compound; symmetry; theory; result
ScHfGe₂; Amm2; DFT-r2SCAN; "average partial charge on scandium by Bader partitioning 1.47 e; average partial charge on hafnium by Bader partitioning 1.38 e; average partial charge on germanium by Bader partitioning -1.42 e"
K₂GeI₂Cl₂; I4/mmm; DFT-HSE06; "calculated lowest direct bandgap 1.98 eV; calculated band gap including spin-orbit coupling 1.91 eV; calculated spin-orbit-corrected direct band-gap energy 1.91 eV"